Computed values

Q: What does r2SCAN give for the lanthanum platinum copper silicide La2Pt4CuSi3 in P-4m2?
A: The elastic constant (C11) is 224 GPa, the elastic constant (C12) is 90.3 GPa, the elastic constant (C13) is 127 GPa, the elastic constant (C33) is 224 GPa, the elastic constant (C44) is 62.1 GPa and the elastic constant (C66) is 10.4 GPa.

Task: estimate the r2SCAN result for SrAg2GaSn intermetallic in Imm2.
Answer: elastic constant (C11) 94.1 GPa, elastic constant (C12) 24.1 GPa, elastic constant (C13) 50.1 GPa, elastic constant (C22) 90.8 GPa, elastic constant (C23) 53.0 GPa and elastic constant (C33) 94.0 GPa